First-principles data

Compound  Symmetry  Case  Theory  Remark  Result
tetragonal LaRhAsF  P4/nmm  -  PBEsol+DMFT  -  largest paramagnetic-state d-shell local moment at long times 0.112 Bohr magnetons; max. d-shell μ_inst 1.216 Bohr magnetons; QP mass enhancement 1.113
Y2NiPtO6  P21/c  -  r2SCAN+U shifted to the HSE06 gap  -  n∞ 2.25; clamped-ion dielectric permittivity ε(∞) 5.06; n at 589 nm 2.33; long-wavelength refractive-index anisotropy 0.064; birefringence (λ = 589 nm) 0.072; Abbe coefficient 22
orthorhombic CuAlSeS  I2_12_12_1  at T = 600 K  r2SCAN  -  frequency at 50% cumulative lattice thermal conductivity 34 cm-1; frequency at 90% cumulative lattice thermal conductivity 69 cm-1
tetragonal Ti3Mn2Fe  P4/mmm  +3% (001) biaxial strain  PET-OMat-S (machine-learned potential)  -  minimum optical phonon frequency ω_min at the Γ point (imaginary modes negative) 99.25 cm-1
Ni2MnPtO8  P2/m  at 300 K  r2SCAN+U  metallic, and in good metals electrons carry most of the heat; the lattice part leaves out scattering by electrons, so may be too high  lattice thermal conductivity along the a axis within a single 100 nm grain 8.6 W/(m·K); lattice thermal conductivity κL of an individual 100 nm crystallite along the b axis 14 W/(m·K); κL along c in a single 100 nm grain 9.7 W/(m·K)
orthorhombic Nb3Ru2Ir  Cmmm  -  r2SCAN  -  formation energy per atom -0.31 eV atom⁻¹
rhombohedral SrMn(SO4)2  R-3  -  r2SCAN+U  -  elastic stiffness constant C15 -1.6 GPa
tetragonal FeRh12Pt3  P4/mmm  -  r2SCAN  -  Fe 3d PDOS per atom integrated over occupied states 6.4; band center ε_3d − EF of occupied Fe states -3.58 eV; Rh 4d PDOS per atom integrated over occupied states 8.2; band center ε_4d − EF of occupied Rh states -2.94 eV; Pt 5d PDOS per atom integrated over occupied states 8.8; band center ε_5d − EF of occupied Pt states -4.08 eV